compound; space group; method; result
rhombohedral TaSe; R-3m; r²SCAN+rVV10; atomic volume 21 Å³/atom
RbK2Ag3Bi2; R-3m; hybrid DFT (HSE06); "calculated direct band gap 1.49 eV; calculated Eg (with SOC) 1.10 eV; calculated lowest direct energy gap with spin–orbit effects 1.10 eV"
monoclinic C₆H₇ClN₂O₃; P2₁/c; r²SCAN with spin–orbit coupling; "VB spin splitting 0.00 meV; k-linear spin-splitting coefficient of the valence band 0.00 eV Å; conduction-electron spin splitting 0.00 meV; coefficient α of the linear-in-k spin splitting in the conduction band 0.00 eV Å"
trigonal Hf₂TiC₃(10-12) slab; P-3m1; DFT (r2SCAN); specific surface energy 1.8 J m-2